Simulation summary

LiCuZnGa in F-43m | DFT-r2SCAN | total spin moment: 0.00 μB/formula unit
AlPtMnNb in F-43m | OFR2 (remark: another spin order may be lower) | total spin moment: 0.74 μB/formula unit